Calculated properties

HSEsol run on MgHgO2 (space group R-3m) finished: unit cell volume (hexagonal axes) = 156.1 Å³, number of formula units Z = 3
PBE run on AlB2-type lutetium diboride (space group P6/mmm) finished: unit cell volume = 33.48 Å³, number of formula units Z = 1
HISS run on Ba2Mn3As2O2 (space group I-4m2) finished: unit cell volume = 364.8 Å³, number of atoms in the cell = 18
PBEsol run on CeAuSbBi (space group Pmm2) finished: unit cell volume = 198.2 Å³, number of atoms in the cell = 8, volume per atom = 24.77 Å³
PBE run on TiTaCo6 (space group P4/mmm) finished: unit cell volume = 93.82 Å³, number of atoms in the cell = 8, volume per atom = 11.73 Å³
rev-vdW-DF2 run on RbLiMgSe2 (space group I-4m2) finished: unit cell volume (10 atoms) = 259.5 Å³
r2SCAN+D4 run on SbCl5·H2O (space group P1) finished: unit cell volume (9 atoms) = 215.1 Å³
r2SCAN run on Mn5Si (space group C2/m) finished: unit cell volume = 164.2 Å³, number of atoms in the cell = 12
r2SCAN+rVV10 run on SrBi2O4 (space group I4/mmm) finished: unit cell volume = 243.7 Å³, number of formula units Z = 2
vdW-DF-cx run on cubic lead titanium oxide finished: unit cell volume = 60.55 Å³, number of atoms in the cell = 5
r2SCAN run on CaCuIn4 (space group Cmcm) finished: unit cell volume = 554.9 Å³, number of formula units Z = 4
r2SCAN run on Li7AgCo8C32O32 (space group R3m) finished: unit cell volume (hexagonal axes, Z = 3) = 4118 Å³
r2SCAN+rVV10 run on InSb2Se4 (space group R-3m) finished: unit cell volume (hexagonal axes) = 552.9 Å³, number of formula units Z = 3, volume per atom = 26.33 Å³
PBEsol run on ScGa2 (space group P6/mmm) finished: unit cell volume = 51.32 Å³, number of atoms in the cell = 3
PET-OMat-S (machine-learned potential) run on MgHgZn2Te4 (space group Cm) finished: unit cell volume = 520.7 Å³, number of formula units Z = 2
LDA run on Ti4NiPt3Ge4 (space group P-43m) finished: unit cell volume = 194.6 Å³, number of formula units Z = 1, volume per atom = 16.22 Å³
r2SCAN run on Hf3Cu4Sn4 (space group C2/m) finished: unit cell volume = 399.7 Å³, number of formula units Z = 2
r2SCAN+rVV10 run on K4AuICl2 (space group P2/m) finished: unit cell volume = 277.0 Å³, number of formula units Z = 1, volume per atom = 34.62 Å³
PET-OMAD-S (machine-learned potential) run on pyrite-type cobalt diselenide finished: unit cell volume (Z = 4) = 187.8 Å³
LDA run on Sn5Si3 (space group Amm2) finished: unit cell volume = 438.9 Å³, number of formula units Z = 2
HSEsol run on Mg13Cd7Zn14SnSe35 (space group P1) finished: unit cell volume (70 atoms) = 1753 Å³
LDA run on orthorhombic germanium(II) sulfide (space group Pnma) finished: unit cell volume (Z = 4) = 152.2 Å³, volume per atom = 19.02 Å³
LDA run on B1 zinc(II) oxide finished: unit cell volume (Z = 4) = 74.98 Å³, volume per atom = 9.373 Å³
LDA run on Ni2GeSi (space group Pmc21) finished: unit cell volume = 97.94 Å³, number of formula units Z = 2
r2SCAN+U run on Na2CrReO6 (space group P21/c) finished: unit cell volume (20 atoms) = 213.0 Å³
PBEsol run on CuAgHgSnS4 (space group I-4) finished: unit cell volume = 356.7 Å³, number of formula units Z = 2
r2SCAN run on Ga5As3Te3 (space group P31m) finished: unit cell volume = 292.8 Å³, number of atoms in the cell = 11
r2SCAN run on hcp rhenium finished: unit cell volume (2 atoms) = 29.40 Å³
PBEsol run on CoNi2Cu5 (space group R3m) finished: unit cell volume (hexagonal axes, Z = 3) = 262.3 Å³, volume per atom = 10.93 Å³
rVV10 run on TiW3S4Se4 (space group P3m1) finished: unit cell volume = 242.9 Å³, number of atoms in the cell = 12, volume per atom = 20.24 Å³
r2SCAN run on ordered TaPTe0.75Se0.25 (space group C2) finished: unit cell volume (24 atoms) = 463.3 Å³, volume per atom = 19.31 Å³
PBE run on dicopper tin trisulfide (Cu2SnS3) (space group Cc) finished: unit cell volume (24 atoms) = 494.4 Å³